Au2 In1 N1 [P4/mmm] was studied in SevenNet-l3i5 (machine-learned potential) (remark: doubtful: it relaxed to a cell whose proportions differ from the given one's by over 8%), where its cell volume V (4 atoms) equals 84.57 Å³ and its volume per atom equals 21.14 Å³. RbLiH2Br2Cl2 [P1] was studied in PET-MAD-S 1.6 (machine-learned potential), where its cell volume V equals 408.3 Å³, its number of formula units Z equals 2 and its volume per atom equals 25.52 Å³. Within r²SCAN, TmCoSi2 [Cmcm] is found to have a cell volume V (Z = 4) of 249.8 Å³ and a volume per atom of 15.61 Å³. BaAu2 [P6/mmm] was studied in PBE+D3, where its cell volume V (3 atoms) equals 82.97 Å³.